Computed values

r2SCAN run on IrB3 (P-6m2) finished: wavelength (dip in reflectance) = 440 nm, reflectance (dip in reflectance) = 24 %
r2SCAN+rVV10 run on Y3SbTe2 (Immm) finished: wavelength (dip in reflectance) = 730 nm, reflectance (dip in reflectance) = 13 %
r2SCAN run on Mg6PdAg5 (P2/m) finished: wavelength (dip in reflectance) = 570 nm, reflectance (dip in reflectance) = 64 %
r2SCAN run on Sc4GePTe2 (P2/m) finished: wavelength (dip in reflectance) = 480 nm, reflectance (dip in reflectance) = 36 %
r2SCAN run on V2Ru5Rh (I4/mmm) finished: wavelength (dip in reflectance) = 650 nm, reflectance (dip in reflectance) = 68 %
r2SCAN run on YMg2As2 (P-3m1) finished: wavelength (dip in reflectance) = 720 nm, reflectance (dip in reflectance) = 18 %
r2SCAN run on Y2Cu2Sn (P4/mbm) finished: wavelength (dip in reflectance) = 440 nm, reflectance (dip in reflectance) = 47 %
r2SCAN run on CaRh6GeAs3 (P-6m2) finished: wavelength (dip in reflectance) = 600 nm, reflectance (dip in reflectance) = 51 %
r2SCAN run on YMg4Ni2 (P4_2/mnm) finished: wavelength (dip in reflectance) = 620 nm, reflectance (dip in reflectance) = 59 %
r2SCAN run on Y2HfZn6 (P6/mmm) finished: wavelength (dip in reflectance) = 420 nm, reflectance (dip in reflectance) = 34 %
r2SCAN+rVV10 run on La4Ni3Sb8 (I-42m) finished: wavelength (dip in reflectance) = 410 nm, reflectance (dip in reflectance) = 39 %
r2SCAN run on Ti2CuH2 (I4/mmm) finished: wavelength (dip in reflectance) = 400 nm, reflectance (dip in reflectance) = 37 %
r2SCAN run on Y4RhAu3 (P4/mmm) finished: wavelength (dip in reflectance) = 480 nm, reflectance (dip in reflectance) = 30 %
r2SCAN run on La2RhPd2 (Amm2) finished: wavelength (dip in reflectance) = 570 nm, reflectance (dip in reflectance) = 47 %
r2SCAN run on TiV4Mo5 (P4/mmm) finished: wavelength (dip in reflectance) = 430 nm, reflectance (dip in reflectance) = 55 %
r2SCAN run on TaCo9Al2 (P4/mmm) finished: wavelength (dip in reflectance) = 490 nm, reflectance (dip in reflectance) = 51 %
r2SCAN run on Mg2Ag5Ga (Pbam) finished: wavelength (dip in reflectance) = 420 nm, reflectance (dip in reflectance) = 68 %
r2SCAN run on AgBiZnO4 (Imma) finished: wavelength (dip in reflectance) = 450 nm, reflectance (dip in reflectance) = 11 %
r2SCAN run on NiAs-type nickel polonide finished: wavelength (dip in reflectance) = 440 nm, reflectance (dip in reflectance) = 42 %